At the DFT (PBEsol) level, InGaN2 (Pmn21) shows a unit cell volume of 106.3 Å³, a number of atoms in the cell of 8 and a volume per atom of 13.29 Å³.
According to DFT (PBEsol), orthorhombic tridymite (SiO2) (C2221) has a unit cell volume (24 atoms) of 367.2 Å³ and a volume per atom of 15.30 Å³.
At the PET-OMAD-S (machine-learned potential) level, AgCuHgHfS4 (I-4) shows a unit cell volume (16 atoms) of 351.2 Å³.
At the DFT (r2SCAN) level, GaAu₂Sr (Pnma) shows a unit cell volume of 354.2 Å³ and a number of atoms in the cell of 16.
According to DFT (r2SCAN), digallium triselenide (C2/m) has a unit cell volume of 459.5 Å³ and a number of formula units Z of 4.
According to DFT (r2SCAN), W₂Pr₂C₃ (C2/m) has a unit cell volume (14 atoms) of 226.5 Å³.
At the DFT (PBE) level, GaInS₃ (R3c) shows a unit cell volume (hexagonal axes, 30 atoms) of 622.7 Å³.
At the PET-OMat-S (machine-learned potential) level, Zr₂CuN (R3m) shows a unit cell volume (hexagonal axes) of 187.2 Å³, a number of atoms in the cell of 12 and a volume per atom of 15.60 Å³.
At the DFT (PBEsol) level, Rb2BeO2 (Ibam) shows a unit cell volume (20 atoms) of 337.3 Å³.
According to r²SCAN+rVV10, InSc₂YN₄ (P2/m) has a unit cell volume (Z = 1) of 99.98 Å³ and a volume per atom of 12.50 Å³.
According to PET-OMat-S (machine-learned potential), Rh₂V (Pnma) has a unit cell volume (Z = 4) of 166.6 Å³.
At the DFT (r2SCAN) level, Al₂GaP₂Sb (Imm2) shows a unit cell volume of 276.9 Å³ and a number of atoms in the cell of 12.
At the DFT (LDA) level, O1-NiO2 (P-3m1) shows a unit cell volume (Z = 1) of 27.67 Å³.
At the hybrid DFT (HSE06) level, dizinc stannate (P4₁22) shows a unit cell volume (Z = 4) of 325.4 Å³.
According to DFT (PBEsol), CdMnSe2 (Pm) has a unit cell volume of 102.8 Å³, a number of formula units Z of 1 and a volume per atom of 25.70 Å³.
At the HSEsol level, CdMgTe₂ (P4̄m2) shows a unit cell volume of 134.5 Å³ and a number of formula units Z of 1.
According to hybrid DFT (HSE06), AlNb₂SiGe (Imm2) has a unit cell volume (10 atoms) of 158.4 Å³.
According to DFT (PBEsol), Ti6Mn3TlIn2 (Cmmm) (remark: doubtful: it relaxed to a cell whose proportions differ from the given one's by over 8%) has a unit cell volume (24 atoms) of 377.8 Å³ and a volume per atom of 15.74 Å³.
At the hybrid DFT (HSE06) level, PbSi₃CGe₃ (Amm2) shows a unit cell volume of 304.6 Å³ and a number of formula units Z of 2.
According to PET-OMat-S (machine-learned potential), Cr₇Nb (I4/mmm) has a unit cell volume (16 atoms) of 198.9 Å³.
At the r²SCAN+SOC level, MoZrHf (I4mm) shows a unit cell volume (6 atoms) of 120.2 Å³.
According to PET-OMAD-S (machine-learned potential), GaCu (Pm3̄m) has a unit cell volume (Z = 1) of 26.81 Å³.
According to vdW-DF-C09, Cs2TaVCl12 (P2/m) (remark: doubtful: it relaxed to a cell whose proportions differ from the given one's by over 8%) has a unit cell volume (16 atoms) of 439.6 Å³.
At the r²SCAN+D3(BJ) level, HfTiSnS6 (Cm) shows a unit cell volume (18 atoms) of 391.6 Å³.